First-principles data

Crystal; Space group; Functional; Result
GeSiC; Imm2; rMS-RPBEl; "unit-cell volume 172.8 Å³; number of atoms in the cell 12; volume per atom 14.40 Å³"
Sn4ZnSe2Te3; R3m; DFT (PBEsol); "unit cell volume (hexagonal axes) 823.3 Å³; number of atoms in the cell 30"
Ag2TaPO6; No. 2; SevenNet-l3i5 (machine-learned potential); "conventional cell volume (Z = 2) 289.3 Å³; volume per atom 14.46 Å³"
NbNiGe2Si2; No. 5; PET-OMat-S (machine-learned potential); "unit cell volume 179.3 Å³; number of atoms in the cell 12"